{"formula": "tetragonal NiPt3Cu2 intermetallic", "sg": "No. 123", "xc": "r²SCAN", "D(E_F) [per eV per atom]": 0.68}
{"formula": "hexagonal LiAuSn intermetallic", "sg": "No. 194", "xc": "r²SCAN", "D(E_F) [per eV per atom]": 0.25}